Computed values

Within HSE06, octalithium silicate (Cm) is found to have a net magnetic moment of 0.00 μB per formula unit. Within PBE, B₂RuTb (Pnma) (remark: 4f moments left out) is found to have a magnetic moment of 0.00 μB/formula unit. Within PBE, BeN₂W (R3m) is found to have a total magnetic moment of 0.00 μB per formula unit. Within PBEsol, MgPdZn (P4/nmm) is found to have a net magnetic moment of 0.00 μB/formula unit.